Computed values

CaAg2Sn2 (space group I4/mmm) by r2SCAN -> spectral position of the reflectivity minimum 700 nm, dip reflectivity R_dip 40 %
Li7Sn3 (space group P21/m) by r2SCAN -> spectral position of the reflectivity minimum 700 nm, dip reflectivity R_dip 42 %